Simulation summary

Q: What does r²SCAN+rVV10 give for rhombohedral Tl2TaNb2S6 [R32]?
A: The volume of the unit cell (hexagonal axes) is 710.2 Å³ and the number of atoms in the cell is 33.

Q: What does PBEsol give for orthorhombic Sc7Ir2Te2 [Imm2]?
A: The cell volume V is 469.3 Å³ and the number of atoms in the cell is 22.

Task: estimate the r2SCAN result for NaAuS2 [P4/mbm].
Answer: conventional cell volume 172.1 Å³ and number of formula units Z 2

Task: estimate the r²SCAN+U result for rhombohedral HoCdMnScO6 [R3].
Answer: volume of the unit cell (hexagonal axes) 344.4 Å³, number of atoms in the cell 30 and volume per atom 11.48 Å³